Calculations on PdPt2As2 [R-3m] with r²SCAN yield a volume of the unit cell (hexagonal axes, 15 atoms) of 261.4 Å³.